DFT results

Task: estimate the r2SCAN+rVV10 result for Li2H3IO6(11-20) [P63].
Answer: E_surf 0.63 J/m^2

Q: What does MACE-MPA-0 (machine-learned potential) give for the (100) surface of NbPd2 [I4/mmm] (10.0 Å film)?
A: The E_surf is 2.12 J/m^2.

Task: estimate the r2SCAN result for the (11-20) surface of Rh3PdIn4 [R-3m] (ending in Rh3PdIn4 over Rh3PdIn4).
Answer: E_surf 1.03 J/m^2

Q: What does HSE06 give for SrCuNiF6(1 0 0) [C2] (film thickness 10.8 Å)?
A: The E_surf is 0.46 J/m^2.

Q: What does PET-MAD-S 1.6 (machine-learned potential) give for SrGa2Al(0 0 1) [Pnma] (film thickness 11.4 Å)?
A: The E_surf is 0.90 J/m^2.

Q: What does r2SCAN+U+rVV10 give for Y2Cu2O5(1 1 0) [Pna21]?
A: The E_surf is 1.37 J/m^2.

Task: estimate the LDA result for the (110) surface of Nb3Cr [Fm-3m] (9.0 Å film) (remark: doubtful: it includes the strain energy of another functional's geometry).
Answer: E_surf 2.51 J/m^2

Q: What does r2SCAN give for Mg2TcO4(0 1 1) [Imm2] (remark: may be polar)?
A: The E_surf is 1.80 J/m^2.

Task: estimate the r2SCAN result for Sr3CoIrO6(11-20) [R-3c] (outermost layer 2 Sr, subsurface 2 O).
Answer: E_surf 1.05 J/m^2

Q: What does r2SCAN give for the (201) surface of Ca3MgO4 [Cmmm]?
A: The E_surf is 0.75 J/m^2.

Q: What does r2SCAN give for B2 TiRh(1 0 0) (outermost layer half a layer of Rh, subsurface Ti)?
A: The E_surf is 2.27 J/m^2.

Task: estimate the HSE06 result for the (10-10) surface of Sc4RhCu2Ga [R-3m] (5.3 Å film) (remark: doubtful: it includes the strain energy of another functional's geometry).
Answer: E_surf 1.58 J/m^2

Task: estimate the r2SCAN result for Sr5Ga6O14(0 1 0) [P21/c] (outermost layer half a layer of Sr2Ga2O4, subsurface O).
Answer: E_surf 0.99 J/m^2

Task: estimate the r2SCAN result for TlSc4S3(10-13) [P63/mmc].
Answer: E_surf 1.00 J/m^2

Task: estimate the r2SCAN result for Y3IrO6(10-11) [R-3] (outermost layer half a layer of Ir, subsurface O and O).
Answer: E_surf 1.67 J/m^2

Q: What does r2SCAN give for Hf3Zr6N(1 3 1) [Cmc21]?
A: The E_surf is 2.10 J/m^2.

Task: estimate the r2SCAN result for the (101) surface of Be8Sn7SiAs12P4 [P1] (remark: may be polar).
Answer: E_surf 0.98 J/m^2

Task: estimate the r2SCAN+rVV10 result for CuAlSnS4(1 2 1) [Imma].
Answer: E_surf 0.71 J/m^2

Q: What does r2SCAN give for Cu2SiTe3(0 2 1) [Cmc21] (remark: may be polar)?
A: The E_surf is 0.34 J/m^2.

Q: What does r2SCAN give for La2NiOs3(0001) [R-3m] (nonmagnetic calculation)?
A: The E_surf is 1.21 J/m^2.

Task: estimate the r2SCAN result for V2MnB2(2 1 1) [P4/mbm] (nonmagnetic calculation).
Answer: E_surf 3.63 J/m^2

Q: What does r2SCAN give for Hf2PdAl3(11-22) [P63/mmc]?
A: The E_surf is 1.97 J/m^2.

Q: What does r2SCAN give for the (110) surface of Ga7AlO12 [P-1] (ending in Ga3AlO8 over 4 Ga)?
A: The E_surf is 0.71 J/m^2.

Q: What does r2SCAN+rVV10 give for the (010) surface of BaIn [Cmcm]?
A: The E_surf is 0.37 J/m^2.

Q: What does rev-vdW-DF2 give for LaIr2B2C(1 0 0) [I4/mmm] (film thickness 5.8 Å) (remark: doubtful: it includes the strain energy of another functional's geometry)?
A: The E_surf is 2.32 J/m^2.

Task: estimate the r2SCAN result for Cu2Ga(11-21) [P-62m].
Answer: E_surf 1.07 J/m^2

Task: estimate the r2SCAN+rVV10 result for BaAu2Zn2(1 1 3) [P4/nmm].
Answer: E_surf 0.91 J/m^2

Q: What does r2SCAN+rVV10 give for KMoOCl5(2 0 -3) [C2/m]?
A: The E_surf is 0.11 J/m^2.

Q: What does r2SCAN give for AgCdAlTe3(1 0 6) [I-42d]?
A: The E_surf is 0.35 J/m^2.

When V (bcc, Im-3m) is measured, the mean surface energy is 2.5 J/m².
Q: What does r2SCAN give for hcp V(11-20) (remark: perhaps lowered by a distortion)?
A: The E_surf is 1.72 J/m^2.

Task: estimate the r2SCAN result for ScGaO3(1 1 0) [C2/c] (outermost layer O, subsurface Sc).
Answer: E_surf 1.29 J/m^2

Task: estimate the r2SCAN result for YCu6In6(1 0 3) [Immm].
Answer: E_surf 1.06 J/m^2